Formula & Space group & Method & Result \\
\hline
LiAg17In9Al9O36 & P3m1 & r2SCANh & cell volume V 913.7 Å³; number of atoms in the cell 72 \\
Fe6AlGaSi4 & I4/mmm & r²SCAN & cell volume V 253.7 Å³; number of formula units Z 2 \\
cubic In1 Rh2 Tl1 & No. 225 & r²SCAN & cell volume V 272.5 Å³; number of atoms in the cell 16 \\
Pb5SeTe4 & I4/mmm & GGA-PBEsol & cell volume V (20 atoms) 649.3 Å³ \\
MnFe5B3 & C2/m & r²SCAN & cell volume V 341.3 Å³; number of atoms in the cell 36 \\
orthorhombic Ag2 Ge4 Pd2 Sr3 & No. 71 & r²SCAN & cell volume V (22 atoms) 506.2 Å³ \\
orthorhombic Ca1 O6 Sn2 Sr1 & No. 44 & GGA-PBE & cell volume V 273.9 Å³; number of atoms in the cell 20 \\
ScRu3Ge & P4/nmm & r²SCAN & cell volume V (10 atoms) 156.7 Å³; volume per atom 15.67 Å³ \\